Pb3CuZr5(0001) surface (No. 193) by r2SCAN+rVV10 → surface energy σ 1.67 J/m^2
ThAlY2N4H(101) surface (No. 140) by r²SCAN → surface energy σ 1.59 J/m^2
Al2Si2O7(110) surface (No. 15) by r²SCAN → surface energy σ 1.12 J/m^2
FeCo3 (Pm-3m), (111) surface by r²SCAN → surface energy σ 2.53 J/m^2